DFT results

Compound	Space group	Functional	Result	experiment
NaCoPO4	Pnma	r²SCAN+U shifted to the HSE06 gap	long-wavelength index of refraction 1.69; ε∞ 2.86; refractive index at 589 nm 1.71; Δn (long-wavelength limit) 0.016; double refraction for 589 nm light 0.018; νd 56	-
Ba₂CeCu₂Se₅	C2/m, no. 12	r²SCAN+rVV10 shifted to the HSE06 gap	long-wavelength index of refraction 2.82; ε∞ 7.94; refractive index at 589 nm 2.80; Δn (long-wavelength limit) 0.440; double refraction for 589 nm light 0.187; lowest photon energy with direct absorption coefficient α_dir ≥ 1 μm⁻¹ 1.32 eV	-
Sr₂TmMoO₆	C2/m, no. 12	r²SCAN+U shifted to the HSE06 gap	long-wavelength index of refraction 2.14; ε∞ 4.59; refractive index at 589 nm 2.23; Δn (long-wavelength limit) 0.077; double refraction for 589 nm light 0.078; lowest photon energy with direct absorption coefficient α_dir ≥ 1 μm⁻¹ 3.23 eV	-
C₉H₈ClNO₃	P1̄, no. 2	r²SCAN+rVV10 shifted to the HSE06 gap	long-wavelength index of refraction 1.76; ε∞ 3.10; refractive index at 589 nm 1.81; Δn (long-wavelength limit) 0.396; double refraction for 589 nm light 0.468; νd 19	-
RbBiBeS3	P21/m	r²SCAN+rVV10 shifted to the HSE06 gap	long-wavelength index of refraction 2.40; ε∞ 5.74; refractive index at 589 nm 2.57; Δn (long-wavelength limit) 0.274; double refraction for 589 nm light 0.359; νd 10	-
K₂GaSbBr₆	R3, no. 146	r²SCAN shifted to the HSE06 gap+SOC	long-wavelength index of refraction 2.37; ε∞ 5.63; refractive index at 589 nm 2.91; Δn (long-wavelength limit) 0.028; double refraction for 589 nm light 0.027; lowest photon energy with direct absorption coefficient α_dir ≥ 1 μm⁻¹ 1.25 eV	-
V2SiO4	Pnma	r²SCAN+U shifted to the HSE06 gap	long-wavelength index of refraction 1.88; ε∞ 3.52; refractive index at 589 nm 1.91; Δn (long-wavelength limit) 0.031; double refraction for 589 nm light 0.037; νd 32	-
Hg₂CdGeF₆	C2/m, no. 12	r²SCAN+rVV10 shifted to the HSE06 gap	long-wavelength index of refraction 1.92; ε∞ 3.67; refractive index at 589 nm 2.00; Δn (long-wavelength limit) 0.221; double refraction for 589 nm light 0.285; νd 14	-
TaO(PO₄)	Pnma, no. 62	r²SCAN shifted to the HSE06 gap	long-wavelength index of refraction 1.79; ε∞ 3.20; refractive index at 589 nm 1.83; Δn (long-wavelength limit) 0.051; double refraction for 589 nm light 0.059; νd 29	-
HgTi₂I₆	C2/m, no. 12	r²SCAN+U+rVV10 shifted to the HSE06 gap	long-wavelength index of refraction 2.27; ε∞ 5.14; refractive index at 589 nm 2.72; Δn (long-wavelength limit) 0.193; double refraction for 589 nm light 0.395; lowest photon energy with direct absorption coefficient α_dir ≥ 1 μm⁻¹ 1.87 eV	-
CsK2FeH6	I4/mmm	r²SCAN shifted to the HSE06 gap	long-wavelength index of refraction 1.77; ε∞ 3.14; refractive index at 589 nm 1.81; Δn (long-wavelength limit) 0.002; double refraction for 589 nm light 0.004; νd 27	-
Cs₃Cr₂H₉	P6₃/mmc, no. 194	r²SCAN shifted to the HSE06 gap	long-wavelength index of refraction 1.69; ε∞ 2.85; refractive index at 589 nm 1.72; Δn (long-wavelength limit) 0.095; double refraction for 589 nm light 0.112; νd 28	-
PH₄Br	P4/nmm, no. 129	r²SCAN+rVV10 shifted to the HSE06 gap	long-wavelength index of refraction 1.92; ε∞ 3.70; refractive index at 589 nm 1.97; Δn (long-wavelength limit) 0.032; double refraction for 589 nm light 0.036; νd 27	-
cubic Li₃Bi	-	r²SCAN shifted to the HSE06 gap	long-wavelength index of refraction 3.31; ε∞ 11.0; refractive index at 589 nm 4.25; lowest photon energy with direct absorption coefficient α_dir ≥ 1 μm⁻¹ 1.63 eV; computed optical absorption onset relative to Eg 0.83 eV; lowest photon energy with direct absorption coefficient α_dir ≥ 10 μm⁻¹ 2.29 eV	-
Li₃Mn₂CrO₆	C2/m, no. 12	r²SCAN+U shifted to the HSE06 gap	long-wavelength index of refraction 2.07; ε∞ 4.28; refractive index at 589 nm 2.14; Δn (long-wavelength limit) 0.295; double refraction for 589 nm light 0.351; lowest photon energy with direct absorption coefficient α_dir ≥ 1 μm⁻¹ 2.59 eV	-
Ba₂BiTaO₆	C2/m, no. 12	r²SCAN shifted to the HSE06 gap+SOC	long-wavelength index of refraction 2.24; ε∞ 5.02; refractive index at 589 nm 2.34; Δn (long-wavelength limit) 0.019; double refraction for 589 nm light 0.015; νd 14	-
Rb2PdIBr3	Amm2	r²SCAN+rVV10 shifted to the HSE06 gap	long-wavelength index of refraction 1.86; ε∞ 3.46; refractive index at 589 nm 1.95; Δn (long-wavelength limit) 0.302; double refraction for 589 nm light 0.401; lowest photon energy with direct absorption coefficient α_dir ≥ 1 μm⁻¹ 2.96 eV	-
Mn₈O₂₁	P1̄, no. 2	r²SCAN+U shifted to the HSE06 gap	long-wavelength index of refraction 2.62; ε∞ 6.86; refractive index at 589 nm 2.54; Δn (long-wavelength limit) 0.337; double refraction for 589 nm light 1.221; lowest photon energy with direct absorption coefficient α_dir ≥ 1 μm⁻¹ 1.55 eV	-
BaSrGdSbO₆	P1̄, no. 2	r²SCAN shifted to the HSE06 gap	long-wavelength index of refraction 1.93; ε∞ 3.71; refractive index at 589 nm 1.96; Δn (long-wavelength limit) 0.016; double refraction for 589 nm light 0.017; νd 44	-
PbEuF₇	P2₁, no. 4	r²SCAN shifted to the HSE06 gap	long-wavelength index of refraction 1.47; ε∞ 2.17; refractive index at 589 nm 1.48; Δn (long-wavelength limit) 0.021; double refraction for 589 nm light 0.023; νd 75	-
(H₃O)Sc(H₅O₂)F₅·2H₂O	Pc, no. 7	r²SCAN+rVV10 shifted to the HSE06 gap	long-wavelength index of refraction 1.41; ε∞ 2.00; refractive index at 589 nm 1.42; Δn (long-wavelength limit) 0.024; double refraction for 589 nm light 0.025; νd 93	-
Ac₂ZnCrO₆	P4/mmm, no. 123	r²SCAN+U shifted to the HSE06 gap	long-wavelength index of refraction 2.24; ε∞ 5.01; refractive index at 589 nm 2.34; Δn (long-wavelength limit) 0.166; double refraction for 589 nm light 0.240; lowest photon energy with direct absorption coefficient α_dir ≥ 1 μm⁻¹ 2.59 eV	-
low-temperature monoclinic BaBiO₃	P2₁/c, no. 14	r²SCAN shifted to the HSE06 gap	long-wavelength index of refraction 2.71; ε∞ 7.35; refractive index at 589 nm 1.91; Δn (long-wavelength limit) 0.086; double refraction for 589 nm light 0.173; lowest photon energy with direct absorption coefficient α_dir ≥ 1 μm⁻¹ 1.79 eV	BaBiO3 (C2/m): electronic permittivity = 5.7
LiTlNbF₆	P3̄1c, no. 163	r²SCAN shifted to the HSE06 gap	long-wavelength index of refraction 1.56; ε∞ 2.44; refractive index at 589 nm 1.58; Δn (long-wavelength limit) 0.006; double refraction for 589 nm light 0.008; lowest photon energy with direct absorption coefficient α_dir ≥ 1 μm⁻¹ 6.24 eV	-